First-principles data

FeNi2Cu (I4/mmm) / r²SCAN / (ρλ)_max (worst transport axis) 10.3 ×10⁻¹⁶ Ω m² / degree of spin polarization of the current 52 %
Sr3AgSbO6 (R-3c), at 600 K / r²SCAN / 100 × F_cubic/F_harmonic at classical thermal displacements 23 / percentage contribution of four-phonon processes to the scattering of heat-carrying phonons 23 / percentage contribution of tunneling to thermal conductivity 39
Y₄AsSe₃ (No. 221), V_As⁰ center, 32-atom cell, chemical potentials of the pure elements / r²SCAN / energy of formation 4.20 eV
BaSrNbWO₆ (No. 216) / r²SCAN+U / rate of change of the band gap with pressure -29.5 meV/GPa / calculated derivative of the band gap with respect to ln V 5.13 eV / calculated volume deformation potential of the minimum direct band gap 3.86 eV / d(log moment)/d(log volume) 0.52 / inverse volume compressibility 174 GPa